DFT results

* LaPd4Sn12 (Im-3): r2SCAN meta-GGA electrons per atom (filled shells, Sn 5s) 1.5, band centre from the Fermi level (filled shells, Sn 5s) -7.06 eV, electrons per atom (filled shells, Sn 5p) 2.5, band centre from the Fermi level (filled shells, Sn 5p) -2.79 eV
* Na₃TlF₇ (No. 8): r2SCAN meta-GGA electrons per atom (filled shells, Tl 6s) 0.6, band centre from the Fermi level (filled shells, Tl 6s) -5.01 eV, electrons per atom (filled shells, Tl 6p) 0.5, band centre from the Fermi level (filled shells, Tl 6p) -2.85 eV, electrons per atom (filled shells, F 2p) 5.6, band centre from the Fermi level (filled shells, F 2p) -1.86 eV
* LaPd₅In₂ (No. 71): r2SCAN meta-GGA electrons per atom (filled shells, In 5s) 1.2, band centre from the Fermi level (filled shells, In 5s) -5.67 eV, electrons per atom (filled shells, In 5p) 1.8, band centre from the Fermi level (filled shells, In 5p) -3.00 eV
* SrCo₂AsP (No. 107): r2SCAN meta-GGA electrons per atom (filled shells, Co 3d) 8.0, band centre from the Fermi level (filled shells, Co 3d) -2.12 eV, electrons per atom (filled shells, As 4s) 1.7, band centre from the Fermi level (filled shells, As 4s) -11.86 eV, electrons per atom (filled shells, As 4p) 4.0, band centre from the Fermi level (filled shells, As 4p) -4.04 eV
* titanium (No. 191): r2SCAN meta-GGA electrons per atom (filled shells, Ti 3d) 3.0, band centre from the Fermi level (filled shells, Ti 3d) -1.37 eV
* TiMnRuIr (No. 216): r2SCAN meta-GGA electrons per atom (filled shells, Ti 3d) 2.8, band centre from the Fermi level (filled shells, Ti 3d) -2.68 eV, electrons per atom (filled shells, Mn 3d) 5.5, band centre from the Fermi level (filled shells, Mn 3d) -2.89 eV, electrons per atom (filled shells, Ru 4d) 7.5, band centre from the Fermi level (filled shells, Ru 4d) -2.52 eV
* CoNiPd₂ (No. 2): r2SCAN meta-GGA electrons per atom (filled shells, Co 3d) 7.6, band centre from the Fermi level (filled shells, Co 3d) -2.99 eV, electrons per atom (filled shells, Ni 3d) 8.8, band centre from the Fermi level (filled shells, Ni 3d) -1.96 eV, electrons per atom (filled shells, Pd 4d) 9.4, band centre from the Fermi level (filled shells, Pd 4d) -3.16 eV
* Mg5Pd6Pt (Immm): r2SCAN meta-GGA electrons per atom (filled shells, Pd 4d) 9.6, band centre from the Fermi level (filled shells, Pd 4d) -2.97 eV, electrons per atom (filled shells, Pt 5d) 9.3, band centre from the Fermi level (filled shells, Pt 5d) -2.62 eV